DFT results

DFT-r2SCAN predicts that C₁₅H₁₁NO₄S (P1̄, #2) has a r2SCAN gap without the coupling of 2.90 eV.
DFT-r2SCAN predicts that Cs₄B₂O₅ (Cm, #8) has a r2SCAN gap without the coupling of 3.07 eV.
DFT-r2SCAN predicts that zinc hexafluorozirconate (Fm3̄m, #225) has a r2SCAN gap without the coupling of 6.80 eV.
DFT-r2SCAN gives CsBaLaCl6 (P-31c) a r2SCAN gap without the coupling of 5.33 eV.